Calculated properties

1. AcSbO₂Se (Cmcm): r2SCAN shortest Sb–O distance 2.13 Å, shortest Ac–O distance 2.64 Å, shortest Ac–Se distance 3.15 Å
2. Yb₂Te₂S₂O₁₃ (P-1): HSE06 calculated minimum direct band gap 4.30 eV